First-principles data

At the AM05 level, a neutral vacant zirconium site (next to 3 C and 3 N) in Zr<sub>8</sub>C<sub>4</sub>N<sub>3</sub>O in R-3m (32-site supercell) shows a density of states N(E) averaged over approximately E<sub>F</sub> ± 0.4 eV of 0.239 states/eV per atom.
At the r2SCAN level, CuAl in P2<sub>1</sub>3 shows a CIE L* of 90, a color coordinate a* of -1, a b* of 1 and a CIE 1976 a,b chroma of 1.
According to HSE06+SOC, conduction electrons in ullmannite-type BiIrTe has an absolute Seebeck coefficient S(T = 600 K) at doping level N = 1e+18 cm⁻³ of -694 uV/K, an absolute Seebeck coefficient S(T = 600 K) at doping level N = 1e+19 cm⁻³ of -500 uV/K, an absolute Seebeck coefficient S(T = 600 K) at doping level N = 1e+20 cm⁻³ of -306 uV/K and an absolute Seebeck coefficient S(T = 600 K) at doping level N = 1e+21 cm⁻³ of -134 uV/K.
At the r2SCAN+rVV10 level, KNaPaCl<sub>6</sub> in P-31c shows a Bader volume averaged over K sites of 21.7 Å^3, a Bader volume averaged over Na sites of 9.1 Å^3, a Bader volume averaged over Pa sites of 19.6 Å^3 and a Bader volume averaged over Cl sites of 36.8 Å^3.
At the r2SCAN level, AlSbSe3 in Cmc21 shows a high-frequency dielectric constant ε<sub>∞</sub> (r2SCAN) of 8.75.
At the r2SCAN level, CsBe<sub>4</sub>(BO<sub>3</sub>)<sub>3</sub> in Pnma (T = 300 K) shows a force from third-order IFCs as % of that from second-order IFCs at classical thermal displacements of 13, a 4ph percentage of the scattering rate of heat-carrying modes of 8 and a percentage contribution of tunneling to thermal conductivity of 16.
According to r2SCAN+rVV10, K<sub>4</sub>PoSe in P4/mmm has an electron effective mass m* of 0.31 m_e.
At the r2SCAN level, CsLaSe<sub>2</sub>O<sub>8</sub> in P-3m1 (remark: doubtful) shows a directionally averaged hole effective mass (harmonic mean) of 2.826 m_e.
At the r2SCAN+rVV10 with HSE06 band edges level, a cadmium-on-tellurium antisite defect in MgCdTe<sub>2</sub> in R3m (3a site (0, 0, 0.88), most favorable growth conditions for the defect) shows a formation energy (E<sub>F</sub> = E<sub>g</sub>/2) of 2.27 eV.
At the r2SCAN+rVV10 level, C<sub>10</sub>H<sub>8</sub>CdCl<sub>2</sub>N<sub>2</sub> in C2/c shows a Bader volume averaged over N sites of 13.8 Å^3, a Bader volume averaged over H sites of 6.4 Å^3, a Bader volume averaged over Cd sites of 15.9 Å^3, a Bader volume averaged over C sites of 10.0 Å^3 and a Bader volume averaged over Cl sites of 32.5 Å^3.
At the HSE06 level, Re6RuOs in P-6m2 shows a computed band gap of 0.00 eV.
At the HSE06 level, TiWCoCu in Pmmm (uniaxial [001] strain of +1%) shows a computed band gap of 0.00 eV.